Simulation summary

Compound  Symmetry  Method  Result
PdZrF6  No. 225  DFT-r2SCAN  AFM ordering temperature (TN) 32 K; mean-field transition temperature TMF 43 K; θCW -50 K; magnon bandwidth W 12 meV
IrCuCdH6  No. 5  DFT-r2SCAN  mean net atomic charge of Ir from Bader analysis 0.08 e; mean net atomic charge of Cu from Bader analysis 0.49 e; mean net atomic charge of Cd from Bader analysis 0.79 e; mean net atomic charge of H from Bader analysis -0.23 e